Computed values

Crystal, Space group, Functional, Result
tetragonal YTa2Ge2, I4/mmm, r²SCAN, unit cell volume (Z = 2) 194.0 Å³
CoNi3Sn4, R3, LDA, "cell volume V (hexagonal axes, 24 atoms) 364.3 Å³"